Simulation summary

We ran r2SCAN meta-GGA on MgIn2F4 (space group I4/mmm) and found that its cell volume V is 231.1 Å³ and its number of formula units Z is 2.
We ran OFR2 on Pt3Pd5 (space group R-3m) and found that its cell volume (hexagonal axes, 24 atoms) is 354.5 Å³.
We ran DFT (PBEsol) on HfGe3O8 (space group Amm2) and found that its volume of the conventional unit cell is 248.6 Å³, its number of formula units Z is 2 and its volume per atom is 10.36 Å³.
We ran r²SCAN+rVV10 on Na3LuY2(P2S6)3 (space group P-1) and found that its unit cell volume (60 atoms) is 1312 Å³.
When B2Sc3N4P (space group I-4m2) is calculated with rMS-RPBEl, the unit cell volume (20 atoms) is 247.0 Å³.
We ran r2SCAN meta-GGA on SiGa (space group I-4m2) and found that its unit cell volume (Z = 2) is 67.32 Å³ and its volume per atom is 16.83 Å³.
When Al5P2AsSb2 (space group R3m) is calculated with r2SCAN meta-GGA, the volume of the unit cell (hexagonal axes) is 731.2 Å³, the number of formula units Z is 3 and the volume per atom is 24.37 Å³.
We ran DFT (PBEsol) on TiCo7 (space group Fm-3m) and found that its cell volume V is 344.7 Å³ and its number of atoms in the cell is 32.
When CaNbNO2 (space group P4mm) is calculated with DFT (PBEsol), the cell volume V (Z = 1) is 67.02 Å³.
When Cs3Cu5O4 (space group C2/m) is calculated with r²SCAN+rVV10, the volume of the unit cell is 547.4 Å³, the number of atoms in the cell is 24 and the volume per atom is 22.81 Å³.
We ran DFT (PBEsol) on NaMg4PAs2 (space group P4/mmm) and found that its volume of the unit cell (8 atoms) is 184.9 Å³.
When CdY3Al2 (space group P4/mmm) is calculated with r²SCAN+SOC, the unit-cell volume is 145.6 Å³ and the number of formula units Z is 1.
When Co6RhPt (space group P-6m2) is calculated with r2SCAN meta-GGA, the unit-cell volume is 94.56 Å³ and the number of atoms in the cell is 8.
We ran r2SCAN meta-GGA on Cu7Si2 (space group Cmcm) and found that its cell volume (36 atoms) is 418.0 Å³ and its volume per atom is 11.61 Å³.
We ran DFT (PBEsol) on TiWCu2Rh2 (space group Imm2) and found that its unit-cell volume is 164.2 Å³ and its number of formula units Z is 2.
When MnFeSn2 (space group Fm-3m) is calculated with HSE12s, the volume of the unit cell (Z = 4) is 336.7 Å³.